formula & space group & theory & result \\
\hline
Fr2PCl7 & No. 225 & r2SCAN+rVV10 & ⟨V_Bader⟩(Fr) 42.2 Å3; ⟨V_Bader⟩(P) 8.0 Å3; ⟨V_Bader⟩(Cl) 28.2 Å3 \\
Cs3WF7 & P4/mbm & r2SCAN+U & ⟨V_Bader⟩(Cs) 35.4 Å3; ⟨V_Bader⟩(W) 11.4 Å3; ⟨V_Bader⟩(F) 16.4 Å3 \\
ZrTi2Al4 & No. 139 & r2SCAN & ⟨V_Bader⟩(Zr) 16.9 Å3; ⟨V_Bader⟩(Ti) 12.5 Å3; ⟨V_Bader⟩(Al) 19.6 Å3 \\
Ba2Mg3Ga & R-3m & r2SCAN & ⟨V_Bader⟩(Ba) 31.9 Å3; ⟨V_Bader⟩(Mg) 26.3 Å3; ⟨V_Bader⟩(Ga) 43.6 Å3 \\
Rb2AgNp3S8 & No. 1 & r2SCAN+rVV10 & ⟨V_Bader⟩(Rb) 28.7 Å3; ⟨V_Bader⟩(Ag) 19.9 Å3; ⟨V_Bader⟩(Np) 18.8 Å3; ⟨V_Bader⟩(S) 32.1 Å3 \\
BaYAuTe3 & No. 63 & r2SCAN+rVV10 & ⟨V_Bader⟩(Ba) 27.9 Å3; ⟨V_Bader⟩(Y) 16.3 Å3; ⟨V_Bader⟩(Au) 25.9 Å3; ⟨V_Bader⟩(Te) 39.9 Å3 \\
Tl4Y3NpS8 & No. 166 & r2SCAN+rVV10 & ⟨V_Bader⟩(Tl) 29.6 Å3; ⟨V_Bader⟩(Y) 14.6 Å3; ⟨V_Bader⟩(Np) 20.7 Å3; ⟨V_Bader⟩(S) 29.3 Å3 \\
ordered BiAs0.5P0.5 & No. 160 & r2SCAN+rVV10 & ⟨V_Bader⟩(Bi) 28.6 Å3; ⟨V_Bader⟩(As) 27.3 Å3; ⟨V_Bader⟩(P) 28.6 Å3 \\